Calculated properties

Calculations on Y3Mg (P63/mmc) with r²SCAN yield a volume of the unit cell of 245.1 Å³ and a number of atoms in the cell of 8. With HSE, we obtain for tetragonal Sc2FeIn4Sn2 (I4/mmm, #139) a cell volume V (Z = 2) of 400.9 Å³. With MS0, we obtain for rhombohedral K3TeO3F3 (R3, #146) a unit cell volume (hexagonal axes) of 523.8 Å³ and a number of formula units Z of 3. Calculations on zinc-blende ZnS (F-43m) with LDA yield a cell volume V of 151.5 Å³ and a number of atoms in the cell of 8. Calculations on orthorhombic CdZn3Se3Te (Imm2, #44) with r²SCAN yield a unit cell volume of 820.3 Å³, a number of atoms in the cell of 32 and a volume per atom of 25.63 Å³. Calculations on cubic germanium monoxide (P213, #198) with vdW-DF3-opt2 yield a unit cell volume of 116.3 Å³, a number of formula units Z of 4 and a volume per atom of 14.54 Å³. Calculations on cubic Nb3V (Fm-3m, #225) with BLYP yield a unit cell volume (16 atoms) of 283.7 Å³. With GGA-PBEsol, we obtain for monoclinic Zr2CoGe2 (C2/m, #12) a cell volume of 328.2 Å³ and a number of formula units Z of 4.